Computed values

| formula | space group | system | functional | result |
|---|---|---|---|---|
| orthorhombic LiNb2O5 | #63 | - | r2SCAN meta-GGA | bulk/shear modulus ratio 2.66; longitudinal acoustic velocity 6.65 km/s; S-wave velocity V_S 3.33 km/s; average acoustic velocity 3.73 km/s; Debye temperature (Θ_D) 479 K; κ_min 1.4 W/(m·K) |
| SiO2 | C2221 | holes | r2SCAN + spin-orbit coupling | maximum S²σ/τ at 300 K 13 ×10¹⁰ W/(m K² s); maximum S²σ/τ at 600 K 27 ×10¹⁰ W/(m K² s); maximum S²σ/τ at 900 K 33 ×10¹⁰ W/(m K² s) |
| orthorhombic Li4NAt | #57 | - | r2SCAN meta-GGA | main component V_zz of the EFG tensor at N 1.35 ×10²¹ V/m²; EFG asymmetry parameter η at the N site 0.95; N quadrupolar coupling magnitude 0.668 MHz; highest N NQR frequency 0.660 MHz; main component V_zz of the EFG tensor at At -22.2 ×10²¹ V/m²; EFG asymmetry parameter η at the At site 0.35 |
| trigonal Ba3HfSnPbO9 | #156 | at the lattice parameters of Ba3HfTiSnO9 | r2SCAN meta-GGA | ε_s 20.6 |
| monoclinic C8H4MnO4 | #13 | - | r2SCAN+rVV10 | mean Bader effective charge Q_B of Mn 1.63 e; mean Bader effective charge Q_B of H 0.06 e; mean Bader effective charge Q_B of C 0.41 e; mean Bader effective charge Q_B of O -1.30 e |
| monoclinic TiGeSi | #15 | - | r2SCAN meta-GGA | electron occupation of the 3p subshell per silicon atom 2.8; normalized first moment of the occupied Si 3p projected density of states about E_F -3.82 eV |
| rhombohedral BaCa2MoO6 | #148 | - | r2SCAN meta-GGA | C11 190 GPa; C12 74.8 GPa; C13 38.3 GPa; C33 112 GPa; C44 28.8 GPa; C14 3.5 GPa |
| Sr2RhF8 | C2/m | (110) surface, ending in F over Sr | r2SCAN meta-GGA | mean tensile surface stress (τ_11 + τ_22)/2 1.7 N/m |